Q: What does HSE06 give for silver replacing zinc next to the hydrogen interstitial in wurtzite ZnO (remark: shallow levels aren't counted)?
A: The max. stable charge state is 1 e and the min. stable charge state is 0 e.

Task: estimate the HSE06 result for the oxygen interstitial in 4H-SiC in P6₃mc (remark: shallow levels aren't counted).
Answer: max. stable charge state 1 e and min. stable charge state -2 e

Task: estimate the HSE06 result for aluminum replacing lanthanum next to a missing oxygen atom in hexagonal La₂O₃ (remark: shallow levels aren't counted).
Answer: max. stable charge state 2 e and min. stable charge state -2 e

Task: estimate the HSE06 result for aluminum replacing hafnium next to lanthanum replacing hafnium in HfZrO₄ in Pc (ordered alloy) (remark: the host may rearrange around Al_Hf–La_Hf(+2); shallow levels aren't counted).
Answer: max. stable charge state 2 e